Simulation summary

CrV2MoN4 (P3m1), P3m1 configuration, 9% heteroatomic pairs; PBEsol+DMFT; electronic heat capacity coefficient: 11.464 mJ/(mol K²)
Ti3Se5Te (R3); PBEsol+DMFT; electronic heat capacity coefficient: 5.949 mJ/(mol K²)
(11-20) Co2NiCu surface (P3m1), film thickness 3.7 Å; PBEsol+DMFT; electronic heat capacity coefficient: 121.72 mJ/(mol K²)
Sc3VCo4 (R-3m); PBEsol+DMFT; electronic heat capacity coefficient: 48.400 mJ/(mol K²)